Simulation summary

Calculations on CaYTeSe (space group R3m, #160) with r2SCAN+rVV10 yield an Im ε_inter at ħω = 0.5 eV of 9.5, an Im ε_inter at ħω = 0.75 eV of 2.8, an Im ε_inter at ħω = 1 eV of 1.4, an Im ε_inter at ħω = 1.25 eV of 8.5, an Im ε_inter at ħω = 1.5 eV of 3.5 and an Im ε_inter at ħω = 2 eV of 1.8.
Calculations on Pd7GaAs2Te2 (space group I4/mmm, #139) with r2SCAN yield an Im ε_inter at ħω = 3 eV of 9.3 and an Im ε_inter at ħω = 5 eV of 5.0.